Simulation summary

IrPS (P213, no. 198) by DFT (r2SCAN) → peak center of the strongest Raman line 434 cm^-1, integrated intensity of the strongest Raman line as a percentage of the total 34, Raman efficiency of the strongest peak 770 ×10⁻⁹ per cm per sr, combined scattering efficiency of all Raman-active modes 2300 ×10⁻⁹ per cm per sr, orientationally averaged clamped-ion permittivity 13.02
C6H4N2O4 (P21/c, no. 14) by r²SCAN+rVV10 shifted to the HSE06 gap → absorption threshold for vertical transitions at α = 1 μm⁻¹ 3.51 eV, theoretical energy difference ΔE (absorption onset minus band gap) 0.02 eV, absorption threshold for vertical transitions at α = 10 μm⁻¹ 3.74 eV, direct optical absorption coefficient α at λ = 589 nm 0.00 per μm, ideal solar cell efficiency for a 0.5 μm thick absorber with direct absorption only 1.2 %
a-Al2O3/crystalline Hf3TiN4 interface by DFT (r2SCAN) (remark: a learned potential made the glass; this method failed its lab check) → Φm,eff 4.984 eV
Ag2Ir3O8 (C2/m) by DFT (r2SCAN) → Ir spin moment magnitude (with SOC) 0.00 Bohr magnetons
SnZr2HfTe8 (P2/m, no. 10) by DFT-LDA (remark: doubtful: it includes the strain energy of another functional's geometry) → ΔEf -0.64 eV/atom
GaSiO3 (P-31m) by DFT (r2SCAN) → theoretical band gap Eg 4.58 eV
Fe7Ir6Sb7 (R3) by DFT (r2SCAN) → mass per unit volume 10.57 g/cc, formation energy ΔEcp relative to the most competing phases 208 meV/atom, cohesive energy of the solid 4.76 eV/atom, electronic DOS g(EF) 0.38 per eV per atom
WCu2Te4 (I-42m, no. 121) by r²SCAN + spin-orbit coupling (remark: The undoped crystal's own electrons and holes change the coefficient by 10 μV/K or more up to 10¹⁸ per cm³ at 600 K and up to 10¹⁹ at 900 K, and the second set's often at heavier doping and lower temperature too. Those values hang on the gap, and on giving electrons and holes the same relaxation time. r2SCAN usually makes a gap too narrow. HSE06 gives these bands a gap of 0.95 eV) → 300 K thermoelectric power (TEP) without doping 513 uV/K, 600 K thermoelectric power (TEP) without doping 320 uV/K, 900 K thermoelectric power (TEP) without doping 242 uV/K
IrPa3Cs2O12 (C2/m, no. 12) by DFT (r2SCAN) → Ir spin moment magnitude (with SOC) 0.63 Bohr magnetons
Ag2EuGeSe4 (I222, no. 23) by r²SCAN+rVV10 → me* (DOS) 0.49 m_0, Nc at 300 K 8.7e+18 per cm³, energy separation to the next conduction band of the same spin 0.02 eV, effective mass (holes) 1.3 m_0, density-of-states mass md* for holes 0.85 m_0, effective density of states at the valence band edge at 300 K 2e+19 per cm³
MoYF6 (R-3, no. 148) by hybrid DFT (HSE06) → theoretical band gap Eg 4.39 eV
RbMnScTe3 (Cmcm) by r²SCAN+rVV10 → effective mass of electrons 1.50 m_0
InF3 (R-3c, no. 167), copper interstitial (Cu_i) by r²SCAN with HSE06 band edges (remark: further charges may be stable) → (2+/3+) level relative to the valence band maximum 0.76 eV, (2+/3+) level's depth below the conduction band minimum 5.69 eV, (1+/2+) level relative to the valence band maximum 3.69 eV, (1+/2+) level's depth below the conduction band minimum 2.77 eV
MgB2O4 (Pbcn, no. 60), for T = 600 K by DFT (r2SCAN) → frequency at 50% cumulative lattice thermal conductivity 303 cm^-1, frequency at 90% cumulative lattice thermal conductivity 924 cm^-1
monolayer GeSe supported on RuAl(110) by r²SCAN+rVV10 (remark: the sheet didn't stay whole) → work of adhesion W_adh for rigid separation 3.772 J/m2, contact work function 4.833 eV, E_vac(with sheet) − E_vac(without sheet) -0.531 eV
Cu3NaRb4F12 (I4/mmm, no. 139) by hybrid DFT (HSE06) → theoretical band gap Eg 1.61 eV